Simulation summary

Formula & Space group & Functional & Result \\
\hline
BaPd3Au2 & P6/mmm & MS-B86bl & unit cell volume 121.7 Å³; number of formula units Z 1 \\
Sr8RhPt2 & C2/m & r2SCAN meta-GGA & unit-cell volume (Z = 2) 857.8 Å³ \\
η-Hf$_{3}$N$_{2}$ & R$\bar{3}$m, no. 166 & DFT (PBEsol) & cell volume (hexagonal axes) 204.2 Å³; number of atoms in the cell 15 \\
TeSe & C2, no. 5 & DFT (PBEsol) & unit cell volume (Z = 6) 332.4 Å³ \\
FrRbKNaOBr$_{2}$ & Imm2, no. 44 & DFT-LDA & volume of the conventional unit cell 413.9 Å³; number of atoms in the cell 14 \\
defect chalcopyrite CdIn2Te4 & I-4 & DFT (PBEsol) & unit cell volume 483.1 Å³; number of atoms in the cell 14; volume per atom 34.51 Å³ \\
TiVRh$_{2}$ & Amm2, no. 38 & r2SCAN meta-GGA & cell volume V (Z = 2) 113.1 Å³ \\
ZrSiS & P4/nmm, no. 129 & MACE-MPA-0+D3(BJ) (machine-learned potential) & unit cell volume 97.76 Å³; number of atoms in the cell 6; volume per atom 16.29 Å³ \\
Mn$_{2}$FeCo & Cm, no. 8 & DFT (PBEsol) & volume of the unit cell 80.23 Å³; number of formula units Z 2 \\
Ti3C & Cmmm & r2SCAN+D3(BJ)-ATM & unit-cell volume 114.5 Å³; number of formula units Z 2 \\
AgGa$_{3}$ & P4/mmm, no. 123 & r2SCAN+rVV10 & cell volume (4 atoms) 68.08 Å³ \\
CoNi3Cu8 & Pm-3m & DFT (PBEsol) & unit-cell volume 158.2 Å³; number of formula units Z 1; volume per atom 13.18 Å³ \\
D019 YAl3 & P63/mmc & BLYP & conventional cell volume 165.6 Å³; number of formula units Z 2 \\
Sr$_{2}$Pb & Pnma, no. 62 & r2SCAN meta-GGA & cell volume V (Z = 4) 469.6 Å³; volume per atom 39.13 Å³ \\
MgSe2 & P63/mmc & rSCAN & volume of the unit cell 148.0 Å³; number of atoms in the cell 6; volume per atom 24.66 Å³ \\
PbH$_{3}$Br & Cmc2$_{1}$, no. 36 & r2SCAN+D3(BJ) & unit cell volume 386.6 Å³; number of formula units Z 4 \\
V$_{2}$AlB$_{2}$ & Cmmm, no. 65 & DFT (PBEsol) & conventional cell volume (Z = 2) 100.6 Å³ \\
YInN$_{2}$ & R$\bar{3}$m, no. 166 & PW91 & cell volume (hexagonal axes, 12 atoms) 167.6 Å³; volume per atom 13.97 Å³ \\
Ca2Co3PdGe2P2 & C2 & r2SCAN meta-GGA & volume of the conventional unit cell (Z = 2) 315.2 Å³; volume per atom 15.76 Å³ \\
NiCo$_{3}$O$_{8}$ & R$\bar{3}$m, no. 166 & r2SCAN+U+rVV10 & unit cell volume (hexagonal axes) 355.3 Å³; number of formula units Z 3 \\
C & R-3m & DFT-LDA & conventional cell volume (hexagonal axes, 12 atoms) 106.2 Å³ \\
MgNi2In & P63/mmc & DFT (PBEsol) & conventional cell volume (Z = 2) 118.8 Å³ \\
Ba$_{4}$Te$_{3}$ & I$\bar{4}$3d, no. 220 & r2SCAN meta-GGA & cell volume (28 atoms) 1133 Å³; volume per atom 40.46 Å³ \\
MgHg$_{2}$Te$_{3}$ & Cc, no. 9 & r2SCAN+rVV10 & volume of the conventional unit cell (Z = 4) 822.2 Å³ \\
TiAu$_{3}$Al$_{8}$ & C222, no. 21 & DFT (PBE) & unit cell volume (Z = 2) 436.3 Å³; volume per atom 18.18 Å³ \\
YMg$_{2}$Rh$_{4}$Bi & P4/mmm, no. 123 & r2SCAN meta-GGA & unit cell volume (8 atoms) 134.2 Å³ \\
PbFCl-type LaSF & - & DFT (PBEsol) & unit-cell volume (6 atoms) 110.5 Å³ \\
HfTiGe$_{2}$O$_{8}$ & I$\bar{4}$, no. 82 & DFT (PBEsol) & cell volume V 236.2 Å³; number of atoms in the cell 24 \\
KYBeF$_{6}$ & P2$_{1}$/m, no. 11 & r2SCAN meta-GGA & cell volume V (18 atoms) 235.6 Å³ \\
C$_{3}$IN & P2$_{1}$/m, no. 11 & HSE06+D3 & cell volume V 231.9 Å³; number of atoms in the cell 10; volume per atom 23.19 Å³ \\
BeCu$_{4}$S$_{4}$Te & R3m, no. 160 & HSEsol & volume of the conventional unit cell (hexagonal axes, 30 atoms) 522.0 Å³ \\
Ni5GaP & P4/mmm & MACE-MPA-0 (machine-learned potential) & unit-cell volume (Z = 1) 81.70 Å³ \\